Computed values

According to MACE-MPA-0 (machine-learned potential), PbGa₃Co₄ (R3̄m, rhombohedral) has a conventional cell volume (hexagonal axes) of 332.7 Å³, a number of formula units Z of 3 and a volume per atom of 13.86 Å³. At the DFT-LDA level, rubidium hexabromotitanate(IV) (Fm3̄m, cubic) shows a conventional cell volume (Z = 4) of 1029 Å³ and a volume per atom of 28.58 Å³. At the PET-OMat-S (machine-learned potential) level, AlGaIn₂N₄ (Ama2, orthorhombic) shows a conventional cell volume of 431.6 Å³ and a number of formula units Z of 4. At the revPBE level, PtNiAl3 (P3m1) shows a conventional cell volume (5 atoms) of 76.95 Å³.